First-principles data

cubic CaNa2SiO4 [P2_13, cubic]; r²SCAN (remark: without LO-TO splitting); highest Γ-point phonon frequency: 1011 cm⁻¹
tetragonal ZrCO4 [I4_1/amd, tetragonal]; LDA (remark: without LO-TO splitting); highest Γ-point phonon frequency: 1005 cm⁻¹